compound, symmetry, theory, direct absorption edge (α = 1 μm⁻¹) [eV], calculated optical absorption onset relative to Eg [eV], direct absorption edge (α = 10 μm⁻¹) [eV], absorption coefficient at 589 nm from direct transitions [per μm], ideal solar cell efficiency for a 0.5 μm thick absorber with direct absorption only [%]
C₆H₁₀Cl₂N₂, P1̄, r2SCAN+rVV10 shifted to the HSE06 gap, 4.13, 0.04, 4.47, 0.00, 0.0
Cu₂SrO₂, I4₁/amd, r2SCAN shifted to the HSE06 gap, 3.20, 0.01, 3.47, 0.00, 2.8